Simulation summary

| Crystal | Symmetry | Theory | Remark | Total magnetic moment [μB per formula unit] |
|---|---|---|---|---|
| Sr<sub>2</sub>IrRuFe<sub>2</sub>Pb<sub>4</sub> | No. 21 | HSEsol | another spin order may be lower | 6.82 |